Computed values

* WSTe (P-6m2): PET-MAD-S 1.6+D3(BJ) (machine-learned potential) unit cell volume 127.5 Å³, number of formula units Z 2, volume per atom 21.25 Å³
* hexagonal VB$_{2}$: r2SCAN conventional cell volume (Z = 1) 23.25 Å³, volume per atom 7.750 Å³